{"compound": "calcium scandium oxide (CaSc2O4)", "space_group": "Pnma", "method": "r2SCAN", "mass per unit volume [g/cm3]": 3.92, "ΔE vs. competing phases [meV per atom]": -17, "cohesive energy per atom [eV/atom]": 6.76, "expt.": "density 3.89 g/cm³"}